First-principles data

Q: What does r²SCAN give for TiMnCoNiSb2 (R3m)?
A: The bulk modulus is 128 GPa.